Crystal  Symmetry  System  Theory  Result
RuSi1−xGex (x = 0.109)  P2_13  disordered solid solution  HSE  separation between the VBM and the conduction-band edge close to wave vector (0.3, 0.22, 0) 0.72 eV; separation between the VBM and the conduction-band edge close to wave vector (0.33, 0.1, 0) 0.73 eV
ScxIn1−xNbO4 (x = 0.25)  P2/c  disordered solid solution  HSE  bandgap to the lowest conduction state at the zone-edge wave vector (0, 0.5, 0) 4.91 eV; separation between the VBM and the conduction-band edge close to wave vector (0.04, 0.5, −0.13) 4.92 eV; separation between the VBM and the conduction-band edge close to wave vector (0.23, 0, −0.4) 5.02 eV; separation between the VBM and the conduction-band edge close to wave vector (0.07, 0, −0.35) 5.05 eV; separation between the VBM and the conduction-band edge close to wave vector (0, 0.5, 0.33) 5.07 eV; band gap to the lowest conduction state at the zone centre (Γ) 5.10 eV